First-principles data

compound, symmetry, functional, remark, result
Sc4Au4Cu3Ag, I4mm, PBEsol, -, unit cell volume 400.2 Å³; number of atoms in the cell 24; volume per atom 16.67 Å³
MnVCo3Ni3, No. 38, PBEsol, -, unit cell volume 169.8 Å³; number of formula units Z 2; volume per atom 10.61 Å³
Sr2HoOsO6, No. 12, r²SCAN, -, unit cell volume (20 atoms) 274.4 Å³
GeSi5C6, No. 21, PBEsol, -, unit cell volume (24 atoms) 254.3 Å³
PdIrSi, No. 189, PET-OMat-S (machine-learned potential), -, unit cell volume (9 atoms) 130.1 Å³; volume per atom 14.45 Å³
Cu2ZnZrS4, No. 31, PET-OMat-S+D3(BJ) (machine-learned potential), -, unit cell volume 311.2 Å³; number of formula units Z 2; volume per atom 19.45 Å³
MgNbZn2, No. 123, r²SCAN, -, unit cell volume 64.92 Å³; number of atoms in the cell 4; volume per atom 16.23 Å³
CsNbSe3, No. 36, r²SCAN+rVV10, -, unit cell volume (Z = 4) 604.4 Å³
ZrNiSn (zirconium nickel tin), No. 189, PBE, -, unit cell volume (9 atoms) 163.3 Å³
RbCdSbCl6, No. 149, r²SCAN+SOC, -, unit cell volume (9 atoms) 298.0 Å³
V2B3, Cmcm, PET-MAD-S 1.6 (machine-learned potential), -, unit cell volume (20 atoms) 164.3 Å³; volume per atom 8.213 Å³
TaIr, Pnma, HSE06, doubtful: it relaxed to a cell whose proportions differ from the given one's by over 8%, unit cell volume (Z = 4) 132.4 Å³